DFT results

When ferric selenite [P63/m, no. 176] is calculated with rVV10 (remark: in its own antiferromagnetic order), the magnetic moment is 0.00 μB/formula unit.
When WCo4 [I4/m, no. 87] is calculated with hybrid DFT (HSE06) (remark: another spin order may be lower), the magnetic moment is 5.65 μB/formula unit.
When VFe2Ni [R-3m, no. 166] is calculated with optB86b-vdW, the magnetic moment is 4.33 μB/formula unit.
We ran r2SCAN+rVV10 on Na3BiS4 [P-421c, no. 114] and found that its magnetic moment is 0.00 μB/formula unit.
When MgS3 [P-421m, no. 113] is calculated with DFT (r2SCAN), the magnetic moment is 0.00 μB/formula unit.
We ran DFT (r2SCAN) on K3ZrIr2O9 [P63/mmc, no. 194] and found that its magnetic moment is 0.00 μB/formula unit.
We ran HSE03 on CuAlSn2O6 [Pmm2, no. 25] and found that its magnetic moment is 0.06 μB/formula unit.
When copper iodide [P-43m, no. 215] is calculated with r2SCAN+rVV10, the magnetic moment is 0.00 μB/formula unit.
We ran DFT (r2SCAN) on Cs2MgTe2 [Ibam, no. 72] and found that its magnetic moment is 0.00 μB/formula unit.
When YOsIrB2 [Fdd2, no. 43] is calculated with DFT (PBE), the magnetic moment is 0.00 μB/formula unit.
When NiPtO3 [R-3, no. 148] is calculated with vdW-DF2, the magnetic moment is 0.00 μB/formula unit.
We ran r2SCAN+rVV10 on NaThBi4 [Cmcm, no. 63] and found that its magnetic moment is 0.00 μB/formula unit.